Simulation summary

## cubic SnBaN3 (No. 221)
MACE-MPA-0 (machine-learned potential) results
cell volume: 84.36 Å³
number of atoms in the cell: 5

## K2Ba2AsP (P-4m2)
DFT (PBEsol) results
cell volume: 221.2 Å³
number of formula units Z: 1